First-principles data

Task: estimate the GFN1-xTB (tight binding) result for ordered PbSe$_{0.4}$Te$_{0.6}$ in C2/m, #12.
Answer: cell volume 567.7 Å³ and number of atoms in the cell 20

Task: estimate the r²SCAN+D4 result for SbSBrCl6 in Fmm2.
Answer: cell volume V 2150 Å³ and number of atoms in the cell 72

Task: estimate the r2SCAN result for MoMnN$_{2}$ in Pbcm, #57.
Answer: unit cell volume 160.6 Å³, number of formula units Z 4 and volume per atom 10.04 Å³

Task: estimate the r²SCAN+rVV10 result for C$_{8}$H$_{7}$ClO$_{3}$ in P2$_{1}$, #4.
Answer: unit cell volume 775.2 Å³ and number of atoms in the cell 76

Q: What does PET-MAD-S 1.6 (machine-learned potential) give for PbGe$_{7}$ in P3m1, #156?
A: The volume of the unit cell (Z = 1) is 202.3 Å³ and the volume per atom is 25.29 Å³.

Task: estimate the r2SCAN result for Pt$_{3}$Ge in I4/mcm, #140.
Answer: unit cell volume (Z = 4) 244.3 Å³

Q: What does r2SCAN give for PrPaO4 in I41/amd?
A: The cell volume is 332.4 Å³ and the number of atoms in the cell is 24.

Task: estimate the rSCAN result for BiSrRb in P4/nmm, #129.
Answer: conventional cell volume 291.5 Å³ and number of formula units Z 2

Task: estimate the HSE06 result for Zn$_{4}$AuNi$_{3}$Sr$_{2}$ in Amm2, #38.
Answer: unit cell volume (20 atoms) 377.3 Å³

Q: What does SevenNet-0 (machine-learned potential) give for wurtzite boron phosphide?
A: The volume of the conventional unit cell (4 atoms) is 47.00 Å³.

Task: estimate the PET-OMat-S (machine-learned potential) result for alpha-Sn in Fd-3m.
Answer: unit cell volume 294.6 Å³, number of atoms in the cell 8 and volume per atom 36.83 Å³

Task: estimate the PBEsol result for ordered NdIn0.5Ga0.5 in P4/mmm, no. 123.
Answer: volume of the conventional unit cell 102.5 Å³ and number of atoms in the cell 4

Task: estimate the PBEsol+D3(BJ) result for CaSnN2 in I-42d (remark: doubtful: it relaxed to a cell whose proportions differ from the given one's by over 8%).
Answer: unit cell volume 239.7 Å³ and number of atoms in the cell 16

Task: estimate the r2SCAN result for Zn$_{8}$Pd$_{4}$Sr in I4/mmm, #139.
Answer: unit cell volume 421.2 Å³ and number of atoms in the cell 26

Q: What does PBEsol give for Au6Ag5Sn in C2/m?
A: The unit-cell volume (24 atoms) is 414.7 Å³.

Task: estimate the r2SCAN result for Al$_{3}$GaSc$_{3}$ in Imm2, #44.
Answer: volume of the conventional unit cell (14 atoms) 267.3 Å³ and volume per atom 19.09 Å³

Task: estimate the r²SCAN+SOC result for HfTa$_{2}$C$_{2}$Si in I4mm, #107.
Answer: cell volume (Z = 2) 173.6 Å³

Q: What does PBEsol give for cubic titanium hydride?
A: The unit-cell volume (Z = 4) is 83.74 Å³.

Task: estimate the MACE-MPA-0 (machine-learned potential) result for Pd3AgAuSn in Pm.
Answer: unit cell volume 102.2 Å³, number of formula units Z 1 and volume per atom 17.03 Å³

Task: estimate the r²SCAN+rVV10 result for GeWTe$_{3}$ in C2/m, #12.
Answer: volume of the unit cell 567.8 Å³ and number of formula units Z 4

Task: estimate the r2SCAN result for cesium hexafluorotantalate (CsTaF$_{6}$) in Fm$\bar{3}$m, #225.
Answer: unit cell volume (32 atoms) 955.9 Å³

Task: estimate the PBE result for V$_{2}$Sc$_{2}$GeSi in P4mm, #99.
Answer: conventional cell volume 101.6 Å³ and number of atoms in the cell 6

Task: estimate the SevenNet-0 (machine-learned potential) result for CdZnGa4O8 in F-43m.
Answer: cell volume V 638.0 Å³ and number of atoms in the cell 56

Task: estimate the SevenNet-l3i5 (machine-learned potential) result for SnRh$_{2}$Cr in I4/mmm, #139.
Answer: conventional cell volume (8 atoms) 123.0 Å³